{"formula": "GaAg2BSe4", "sg": "No. 82", "case": "Se monovacancy (VSe), Δμ at the growth limit of lowest defect ΔHf", "xc": "r2SCAN with HSE06 band edges", "midgap formation energy [eV]": 1.87}
{"formula": "Zn2AgBO4", "sg": "No. 121", "xc": "r²SCAN", "average Bader charge of Ag [e]": 0.59, "average Bader charge of Zn [e]": 1.30, "average Bader charge of B [e]": 2.42, "average Bader charge of O [e]": -1.40}
{"formula": "SrCoP2O8", "sg": "No. 148", "xc": "r2SCAN+U", "ΔHf [eV atom⁻¹]": -2.31}
{"formula": "PbCuRhTi", "sg": "No. 216", "xc": "HSE06", "ΔHf [eV atom⁻¹]": -0.32}
{"formula": "BeZn2MgO4", "sg": "No. 121", "xc": "HSE06", "computed electronic band gap [eV]": 3.99}
{"formula": "ScMgRbBr6", "sg": "No. 163", "xc": "r2SCAN+rVV10", "specific heat at constant volume at 298 K [kJ/(kg K)]": 0.340}
{"formula": "NiFe4Ge2", "sg": "No. 166", "xc": "r²SCAN", "ε2 at 3 eV excluding the intraband (Drude) term": 12, "ε2 at 5 eV excluding the intraband (Drude) term": 9.9}
{"formula": "Pd2RhSc8", "sg": "No. 12", "xc": "r²SCAN", "ΔHf [eV atom⁻¹]": -0.55}
{"formula": "Ir3Ru", "sg": "No. 139", "xc": "r²SCAN", "ε2 at 0.5 eV excluding the intraband (Drude) term": 48, "ε2 at 0.75 eV excluding the intraband (Drude) term": 51, "ε2 at 1 eV excluding the intraband (Drude) term": 48, "ε2 at 1.25 eV excluding the intraband (Drude) term": 43, "ε2 at 1.5 eV excluding the intraband (Drude) term": 40, "ε2 at 2 eV excluding the intraband (Drude) term": 38}
{"formula": "RhCu3O6", "sg": "No. 146", "xc": "r²SCAN", "electron eff. mass (ab plane) [m_0]": 1.6, "electron mass parallel to the c-axis [m_0]": 3.3}
{"formula": "SnIn2Ag6", "sg": "No. 2", "xc": "r²SCAN", "ΔHf [eV atom⁻¹]": -0.01}
{"formula": "Al2GaP3", "sg": "No. 9", "xc": "B3LYP", "computed electronic band gap [eV]": 2.98}